PBEsol+DMFT run on La2CoRu2Ni in C2/m, on the lattice of La2IrRu2Ni finished: largest screened d-shell local moment in the paramagnetic phase = 0.745 Bohr magnetons, largest equal-time local magnetic moment of any d shell = 1.591 Bohr magnetons, quasi-particle mass in units of the bare band mass = 1.689
PBEsol+DMFT run on NiPtBa₂Sb₂ in P6̄m2 finished: largest screened d-shell local moment in the paramagnetic phase = 0.529 Bohr magnetons, largest equal-time local magnetic moment of any d shell = 0.997 Bohr magnetons, quasi-particle mass in units of the bare band mass = 2.225
PBEsol+DMFT run on Co3Ge2 in P4/mmm finished: largest screened d-shell local moment in the paramagnetic phase = 1.665 Bohr magnetons, largest equal-time local magnetic moment of any d shell = 1.886 Bohr magnetons
PBEsol+DMFT run on VWGeSi3 in P4mm, As substituting for Ge, 1 in 4 finished: largest screened d-shell local moment in the paramagnetic phase = 0.186 Bohr magnetons, largest equal-time local magnetic moment of any d shell = 1.810 Bohr magnetons
PBEsol+DMFT run on SnFe₄C₂Se in P6̄m2, lattice fixed to that of V₄SnC₂Se finished: largest screened d-shell local moment in the paramagnetic phase = 1.474 Bohr magnetons, largest equal-time local magnetic moment of any d shell = 2.223 Bohr magnetons, quasi-particle mass in units of the bare band mass = 2.550
PBEsol+DMFT run on MnCdTl₂F₆ in Fm3̄m, neutral Mn-on-Tl antisite defect, supercell of 30 atoms finished: largest screened d-shell local moment in the paramagnetic phase = 4.931 Bohr magnetons, largest equal-time local magnetic moment of any d shell = 4.938 Bohr magnetons
PBEsol+DMFT run on W₃TiC₂N₂ in P3m1 finished: largest screened d-shell local moment in the paramagnetic phase = 0.177 Bohr magnetons, largest equal-time local magnetic moment of any d shell = 1.519 Bohr magnetons, quasi-particle mass in units of the bare band mass = 1.125
PBEsol+DMFT run on Ta3CrSe8 in P-6m2 (remark: not the ground state) finished: largest screened d-shell local moment in the paramagnetic phase = 2.393 Bohr magnetons, largest equal-time local magnetic moment of any d shell = 2.913 Bohr magnetons